Compound, Symmetry, System, Functional, Remark, "Average κ_lat (r2SCAN+U, 300 K) [W/(m·K)]", "Lowest directional κL at 300 K (r2SCAN+U, phonon BTE) [W/(m·K)]", Ratio of maximum to minimum directional lattice thermal conductivity at 300 K from the Boltzmann transport equation with r2SCAN+U
VAl2O5, "C2/c, #15", temperature: 300, Boltzmann equation in r2SCAN+U, without scattering by spins, 14.9, 13.65, 1.21